{"formula": "CsKMoSe4", "sg": "P21/m", "xc": "r2SCAN+rVV10 shifted to the HSE06 gap", "computed excess of the optical onset over the energy gap [eV]": 0.09, "absorption threshold for vertical transitions at α = 10 μm⁻¹ [eV]": 2.11, "linear absorption coefficient (direct transitions, 589 nm) [per μm]": 10, "ideal solar cell efficiency η (thickness L = 0.5 μm, direct absorption) [%]": 24.5}
{"formula": "Ti3AlC4", "sg": "Pm-3m", "case": "dilute P solute", "xc": "r2SCAN", "remark": "it replaces C", "dissolution energy at saturation [eV]": 0.99, "relaxation volume ΔV_rel [Å³ per solute atom]": 10.1}